crystal & symmetry & case & method & remark & result \\
\hline
RbDyO2 & R-3m & O vacancy, in the growth that favours it most & r2SCAN with HSE06 band edges & further charges may be stable & E$_{form}$ (E$_{F}$ at midgap) 1.06 eV \\
hexagonal Ir$_{6}$Ga$_{3}$Sn$_{2}$B$_{2}$ & P-62m, no. 189 & - & r2SCAN & - & unscreened Drude plasma frequency ħω_p 3.84 eV; minimum unscreened ħω_p over polarizations 3.18 eV; lowest volume plasmon energy E$_{p}$ 1.53 eV; above-plasmon transparency window width 0.00 eV; localised surface plasmon Q factor (−ε$_{1}$/ε$_{2}$) for 633 nm light 0.02; solar energy absorption of an opaque layer 45 % \\
Ta$_{2}$GaC MAX phase & - & - & r2SCAN & - & resistivity–mean free path product along the worst axis 34.1 ×10⁻¹⁶ Ω m² \\
rhombohedral InGa$_{3}$P$_{3}$As & R3m, no. 160 & -1.5% biaxial strain in the (0001) plane, other dimensions held & PBEsol & - & calculated E$_{g}$ (direct) 0.399 eV \\